r²SCAN predicts that CdSrAs2O7 (P-1) has an energy above hull of 0.0 meV/atom, a cohesive energy of 4.46 eV/atom and a density of 5.09 g/cm³.
DFT-LDA gives Sn2Sb2Te3S2 (Cm) (remark: doubtful: it includes the strain energy of another functional's geometry) a formation energy of -0.2 eV/atom.